Within r2SCAN+rVV10, Sr2AuAl (R3m) is found to have an exfoliation energy of 36.3 meV/Å², an exfoliation energy of 160 meV/atom, a layer states at Fermi level of 0.37 per eV per atom, a layer work function of 2.63 eV and a layer thickness between outermost nuclei of 3.97 Å.
SbAsS3 (P21/c) was studied in r2SCAN+rVV10, where its exfoliation energy equals 18.7 meV/Å², its depth of a free layer's highest filled level below the vacuum's equals 5.93 eV, its net moment of a free layer equals 0 μB per nm², its calculated excess of a free layer's least direct gap over its band gap equals 0.14 eV and its calculated excess of a free layer's band gap over the crystal's equals 0.47 eV.
BiSbO₃ (Pnnm, orthorhombic) was studied in r2SCAN+rVV10, where its exfoliation energy equals 23.1 meV/Å², its exfoliation energy equals 57 meV/atom, its layer ionisation energy equals 4.94 eV and its layer electron affinity equals 1.12 eV.
Within r2SCAN+rVV10, LuTeCl (Pmmn, orthorhombic) is found to have an exfoliation energy of 11.9 meV/Å², an exfoliation energy of 48 meV/atom and an exfoliation energy from a better stacking of 12.9 meV/Å².
Within r2SCAN+rVV10, Y(SeH)Se (Pmn2₁, orthorhombic) is found to have an exfoliation energy of 16.5 meV/Å², an exfoliation energy of 48 meV/atom, a layer ionisation energy of 6.25 eV and a layer electron affinity of 4.13 eV.
Within r2SCAN+rVV10, VSe₂ (C2/m, monoclinic) is found to have an exfoliation energy of 21.3 meV/Å², an exfoliation energy of 71 meV/atom, an exfoliation energy from a better stacking of 23.1 meV/Å², a layer states at Fermi level of 0.43 per eV per atom and a layer work function of 5.41 eV.
Within r2SCAN+U+rVV10, Mn₂GeSi₄O₁₂ (P1̄, triclinic) is found to have an exfoliation energy of 15.0 meV/Å².
Within r2SCAN+D4, Bi₂SeS₂ (R3̄m, rhombohedral) is found to have an exfoliation energy of 15.0 meV/Å² and an exfoliation energy without the dispersion term of 3.6 meV/Å².